Formula; Symmetry; System; Functional; Ec(K) − E_VBM [eV]
WS0.222Se1.778; P63/mmc; random alloy; HSE06; 1.73